First-principles data

## In$_{7}$Ga$_{2}$ (P$\bar{3}$1m)
r2SCAN meta-GGA results
Ga 4p orbital occupancy per atom: 1.9
centroid of the occupied Ga 4p PDOS (E$_{F}$ = 0): -3.21 eV

## Mg14MnBi (Amm2)
r2SCAN meta-GGA results
Mn 3d orbital occupancy per atom: 5.6
centroid of the occupied Mn 3d PDOS (E$_{F}$ = 0): -3.68 eV
Bi 6s orbital occupancy per atom: 1.9
centroid of the occupied Bi 6s PDOS (E$_{F}$ = 0): -11.59 eV
Bi 6p orbital occupancy per atom: 4.6
centroid of the occupied Bi 6p PDOS (E$_{F}$ = 0): -3.51 eV

## La$_{3}$Cu$_{7}$Si$_{4}$ (C2/m)
r2SCAN meta-GGA results
La 5d orbital occupancy per atom: 2.5
centroid of the occupied La 5d PDOS (E$_{F}$ = 0): -2.77 eV
La 4f orbital occupancy per atom: 0.2
centroid of the occupied La 4f PDOS (E$_{F}$ = 0): -2.03 eV
Cu 3d orbital occupancy per atom: 9.7
centroid of the occupied Cu 3d PDOS (E$_{F}$ = 0): -3.23 eV

## CoIr$_{2}$ (I4/mmm)
r2SCAN meta-GGA results
Co 3d orbital occupancy per atom: 7.6
centroid of the occupied Co 3d PDOS (E$_{F}$ = 0): -2.78 eV
Ir 5d orbital occupancy per atom: 7.9
centroid of the occupied Ir 5d PDOS (E$_{F}$ = 0): -3.78 eV

## Bi$_{2}$CdZrO$_{6}$ (R3)
r2SCAN meta-GGA results
Zr 4d orbital occupancy per atom: 1.8
occupied Zr 4d band center relative to the valence band maximum: -3.10 eV
O 2p orbital occupancy per atom: 5.0
occupied O 2p band center relative to the valence band maximum: -2.31 eV

## TlBiSiS$_{4}$ (P2$_{1}$/c)
r2SCAN+rVV10 results
Si 3p orbital occupancy per atom: 2.2
S 3p orbital occupancy per atom: 4.6
occupied S 3p band center relative to the valence band maximum: -2.09 eV

## Y$_{2}$Pt$_{4}$CuP$_{3}$ (P$\bar{4}$m2)
r2SCAN meta-GGA results
P 3p orbital occupancy per atom: 3.7
centroid of the occupied P 3p PDOS (E$_{F}$ = 0): -5.27 eV

## La$_{2}$Ni$_{4}$GaAs$_{3}$ (P$\bar{4}$m2)
r2SCAN meta-GGA results
Ga 4s orbital occupancy per atom: 1.3
centroid of the occupied Ga 4s PDOS (E$_{F}$ = 0): -6.61 eV
Ga 4p orbital occupancy per atom: 2.2
As 4s orbital occupancy per atom: 1.5
centroid of the occupied As 4s PDOS (E$_{F}$ = 0): -11.74 eV
As 4p orbital occupancy per atom: 3.7

## Sc2ZrCu3Al3 (Amm2)
r2SCAN meta-GGA results
Sc 3d orbital occupancy per atom: 1.8
centroid of the occupied Sc 3d PDOS (E$_{F}$ = 0): -1.85 eV
Zr 4d orbital occupancy per atom: 3.2
centroid of the occupied Zr 4d PDOS (E$_{F}$ = 0): -1.97 eV
Cu 3d orbital occupancy per atom: 9.7
centroid of the occupied Cu 3d PDOS (E$_{F}$ = 0): -3.67 eV

## Li$_{3}$Mn$_{2}$PaSe$_{6}$ (C2/m)
r2SCAN meta-GGA results
Mn 3d orbital occupancy per atom: 5.3
occupied Mn 3d band center relative to the valence band maximum: -2.91 eV
Pa 6d orbital occupancy per atom: 2.8
Pa 5f orbital occupancy per atom: 1.7
occupied Pa 5f band center relative to the valence band maximum: -1.48 eV
Se 4p orbital occupancy per atom: 4.8

## Mg$_{3}$Ag$_{4}$Al$_{2}$ (C2/m)
r2SCAN meta-GGA results
Ag 4d orbital occupancy per atom: 9.8
centroid of the occupied Ag 4d PDOS (E$_{F}$ = 0): -5.71 eV
Al 3p orbital occupancy per atom: 2.9
centroid of the occupied Al 3p PDOS (E$_{F}$ = 0): -3.34 eV

## Ti2VIn (P4/mmm)
r2SCAN meta-GGA results
In 5p orbital occupancy per atom: 2.6
centroid of the occupied In 5p PDOS (E$_{F}$ = 0): -2.71 eV